First-principles data

1. monoclinic Eu11Zn6Sb12 (C2/m): r2SCAN+rVV10 convex hull distance ΔE_hull 0.0 meV per atom, atomization energy per atom 3.39 eV/atom, density of states at the Fermi energy 0.17 per eV per atom, bare electronic specific heat coefficient γ 11.6 mJ/(mol K²), mass per unit volume 7.09 g/cm^3, SOC-corrected formation energy -0.974 eV/atom
2. orthorhombic LaSnGe (Cmcm): r2SCAN convex hull distance ΔE_hull 20 meV per atom, atomization energy per atom 4.43 eV/atom, density of states at the Fermi energy 0.46 per eV per atom, bare electronic specific heat coefficient γ 3.27 mJ/(mol K²), mass per unit volume 6.64 g/cm^3, SOC-corrected formation energy -0.738 eV/atom
3. tetragonal LaSc2Ir2 (I4/mmm): r2SCAN convex hull distance ΔE_hull 36 meV per atom, atomization energy per atom 6.12 eV/atom, density of states at the Fermi energy 0.59 per eV per atom, bare electronic specific heat coefficient γ 6.95 mJ/(mol K²), mass per unit volume 9.25 g/cm^3, SOC-corrected formation energy -0.867 eV/atom
4. tetragonal V2FeRu (P4/mmm): r2SCAN convex hull distance ΔE_hull 96 meV per atom, atomization energy per atom 5.27 eV/atom, density of states at the Fermi energy 1.01 per eV per atom, bare electronic specific heat coefficient γ 9.48 mJ/(mol K²), mass per unit volume 8.39 g/cm^3